Computed values

## wurtzite AlN (space group P63mc), interstitial N next to interstitial N
hybrid DFT (HSE06) results
Eb (positive means attraction) for Fermi level at the valence band maximum: 0.68 eV
Eb (positive means attraction) for Fermi level in the middle of the gap: 1.45 eV
Eb (positive means attraction) for neutral pair from neutral constituents: 1.62 eV

## ordered Hf0.5Zr0.5O2 (space group Pc), substitutional gallium on the hafnium site next to substitutional fluorine on the oxygen site (GaHf–FO), ordered alloy structure
hybrid DFT (HSE06) results
remark: the host may rearrange around Ga_Hf(+1)
Eb (positive means attraction) for Fermi level at the host's own trapped hole's level: 0.06 eV

## h-boron nitride (space group P63/mmc), vacant boron site next to substitutional carbon on the nitrogen site (VB–CN)
hybrid DFT (HSE06) results
remark: C_N–v_B can rearrange into a lower defect; v_B can rearrange into a lower defect
Eb (positive means attraction) for Fermi level in the middle of the gap: 1.13 eV

## wurtzite zinc oxide, vacant zinc site next to substitutional aluminum on the zinc site (VZn–AlZn)
hybrid DFT (HSE06) results
Eb (positive means attraction) for Fermi level at the valence band maximum: 0.12 eV
Eb (positive means attraction) for Fermi level in the middle of the gap: 1.14 eV
Eb (positive means attraction) for Fermi level at the conduction band minimum: 1.14 eV
Eb (positive means attraction) for neutral pair from neutral constituents: 2.60 eV